Computed values

At the r2SCAN+rVV10 level, Tl2CO3 in C2/m shows a net moment per formula unit of 0.00 μB.